First-principles data

Co7 Nb1 in Fm-3m, cubic | PET-OMat-S (machine-learned potential) | volume of the unit cell (32 atoms): 372.2 Å³
Sr4SbNbO8 in C2/m | SevenNet-l3i5 (machine-learned potential) | conventional cell volume (Z = 2): 453.3 Å³
Ge3 Nb4 V1 in I4/mcm, tetragonal | r2SCAN | volume of the conventional unit cell: 513.3 Å³ | number of formula units Z: 4
Ag1 Cs1 O1 in Cmcm, orthorhombic | PBEsol | volume of the conventional unit cell: 349.9 Å³ | number of formula units Z: 4 | volume per atom: 29.16 Å³
Co1 Pd2 Pt2 in I4/mmm, tetragonal | r2SCAN | volume of the conventional unit cell: 143.6 Å³ | number of atoms in the cell: 10
Rb2Tl2TiO4 in P21/c | r2SCAN+rVV10 | conventional cell volume (36 atoms): 782.6 Å³ | volume per atom: 21.74 Å³
Re1 Ta2 W2 in I4/mmm, tetragonal | PBEsol | cell volume V: 161.4 Å³ | number of atoms in the cell: 10
Bi1 Br6 Li3 in R3, rhombohedral | r2SCAN | cell volume (hexagonal axes, 30 atoms): 801.3 Å³ | volume per atom: 26.71 Å³
Co3 O5 Zr1 in P2_1/c, monoclinic | r2SCAN+U | unit-cell volume (72 atoms): 783.4 Å³
Ta2 Ti1 W4 in R-3m, rhombohedral | PBEsol | unit cell volume (hexagonal axes, Z = 3): 338.9 Å³
H6 O6 Si1 Zn1 in R3, rhombohedral | r2SCAN+rVV10 | volume of the conventional unit cell (hexagonal axes, Z = 3): 291.5 Å³
Ac1 N3 W1 in R3c, rhombohedral | HSE06 | cell volume V (hexagonal axes): 402.6 Å³ | number of atoms in the cell: 30
Ag2 Li1 Nb1 S4 in P-42m, tetragonal | vdW-DF3-opt1 | unit-cell volume: 207.9 Å³ | number of atoms in the cell: 8 | volume per atom: 25.99 Å³
Ag1 C1 Hf3 in Cmcm, orthorhombic | r2SCAN | unit cell volume (20 atoms): 350.4 Å³
As1 Ga4 P3 in Cm, monoclinic | GFN1-xTB (tight binding) | unit cell volume: 365.2 Å³ | number of formula units Z: 2 | volume per atom: 22.82 Å³
Fe5 Ni3 in Cmmm, orthorhombic | PBE | conventional cell volume (Z = 2): 184.2 Å³
Bi1 K1 La1 Rb1 Se4 in P2/m, monoclinic | PBEsol | unit cell volume (8 atoms): 252.0 Å³
ordered AlAs0.8P0.2 in P2_1, monoclinic | r2SCAN+rVV10 | volume of the conventional unit cell: 444.8 Å³ | number of atoms in the cell: 20
Al1 Au5 Zn4 in P4/mmm, tetragonal | PET-OMAD-S (machine-learned potential) | volume of the conventional unit cell: 154.1 Å³ | number of atoms in the cell: 10
AuCuAl4 in I422 | EAM (force field) | cell volume: 207.1 Å³ | number of atoms in the cell: 12 | volume per atom: 17.26 Å³
Ag2 Ge1 Se1 Te2 in Cmc2_1, orthorhombic | r2SCAN | unit-cell volume: 705.5 Å³ | number of atoms in the cell: 24
Bi2Se3 in P21/m | PET-OMAD-S (machine-learned potential) | unit cell volume: 300.0 Å³ | number of atoms in the cell: 10
Nb5 W2 in R-3m, rhombohedral | BEEF-vdW | cell volume (hexagonal axes, 21 atoms): 367.0 Å³ | volume per atom: 17.48 Å³
Heusler MgNi2Sb | MACE-MPA-0 (machine-learned potential) | volume of the conventional unit cell (Z = 4): 238.1 Å³